Computed values

With r²SCAN+U, we obtain for Mn3As2O8 (P2_1/c, no. 14) an electron band mass of 0.41 m₀.

Calculations on Ga4MgBa (P6/mmm, no. 191) with DFT-r2SCAN yield a Ba-5d N(EF) per eV per Ba atom of 0.77, a Ga-4s N(EF) per eV per Ga atom of 0.096 and a Ga-4p N(EF) per eV per Ga atom of 0.43.

Calculations on CaB2H8 (P4_2/m, no. 84) with DFT-r2SCAN yield a second-order elastic constant C11 of 28.7 GPa, a second-order elastic constant C12 of 12.2 GPa, a second-order elastic constant C13 of 12.0 GPa, a second-order elastic constant C33 of 59.4 GPa, a second-order elastic constant C44 of 11.5 GPa and a second-order elastic constant C66 of 12.1 GPa.

Calculations on N substituting for Te in Ca5BaTe6 (C2/m, no. 12) (8j site at (0.24, 0.33, 0.74), most favorable growth conditions for the defect) with r²SCAN+rVV10 with HSE06 band edges (remark: further charges may be stable) yield a defect formation energy at mid-gap of 2.15 eV.

Calculations on AgBiCr4O14 (I4) with DFT-r2SCAN (remark: has imaginary modes) yield an optical dielectric constant of 4.84, an ionic dielectric constant of 18.1, a real part of the refractive index of 2.20, a double refraction of 0.204, a R (below Eg) of 0.141 and an electronic polarizability of 39.4 Å³ per formula unit.

Calculations on Pb4Sr2O4BrCl3 (P1, no. 1) ((001)-plane biaxial strain: -1%) with DFT-HSE06 yield a computed electronic band gap of 3.29 eV.

With Hartree-Fock, we obtain for a neutral P vacancy defect (site 4 of 4) in Al7GaP4As4 (P1, no. 1) (32-site supercell) a computed gap between the highest occupied and lowest unoccupied levels of 0.000 eV.

Calculations on PtLuSi (Pnma, no. 62) with DFT-r2SCAN yield a volume-specific absorption cross-section σ_abs/V of a small sphere in H₂O (400–700 nm) of 17 μm²/μm³ and a volume-specific absorption cross-section σ_abs/V of a small sphere in H₂O (700–1350 nm) of 7.7 μm²/μm³.

Calculations on InTe (R-3m, no. 166) with r²SCAN+rVV10 yield an electron DOS effective mass of 0.59 m₀, a conduction band effective density of states Nc at 300 K of 1.1e+19 cm^-3, an E_CB2 − E_CB1 of 1.25 eV, a hole effective mass mh* of 0.25 m₀, a mh* (DOS) of 0.47 m₀ and a 300 K effective density of valence-band states NV of 8.2e+18 cm^-3. Experiment gives InTe (tetragonal, I4/mcm) a hole mass of 0.26 m_e.

Calculations on CdAg2GeO4 (I-4, no. 82) with DFT-r2SCAN yield a ⟨V_Bader⟩(Ag) of 18.3 Å^3, a ⟨V_Bader⟩(Cd) of 15.3 Å^3, a ⟨V_Bader⟩(Ge) of 7.7 Å^3 and a ⟨V_Bader⟩(O) of 13.0 Å^3.

Calculations on NiCoAs (Pnma, no. 62) with DFT-r2SCAN yield a CIELAB lightness of 79, a CIELAB a* of -2, a yellowness (b*) of 8 and a colour coordinate C* (CIELAB) of 8.

Calculations on BiZnMn (P2_1/m, no. 11) with DFT-r2SCAN yield a bulk elastic modulus of 51 GPa.

Calculations on C12H24CdCl6N4O2 (P-1, no. 2) with r²SCAN+rVV10 yield a ⟨V_Bader⟩(N) of 12.9 Å^3, a ⟨V_Bader⟩(H) of 4.0 Å^3, a ⟨V_Bader⟩(Cd) of 15.9 Å^3, a ⟨V_Bader⟩(C) of 10.0 Å^3, a ⟨V_Bader⟩(O) of 18.8 Å^3 and a ⟨V_Bader⟩(Cl) of 31.4 Å^3.

With DFT-HSE06, we obtain for InPtZrLi (F-43m, no. 216) ((001) plane strained biaxially by +2%, remaining dimensions unchanged) a computed electronic band gap of 1.31 eV.

Calculations on electron self-trapping in O-form P2O5 with DFT-r2SCAN yield a hopping energy barrier E_hop of 1.52 eV.

With DFT-r2SCAN, we obtain for the (01-12) surface of BeMnCaAs2 (P3m1, no. 156) a surface energy per unit area of 0.73 J m⁻².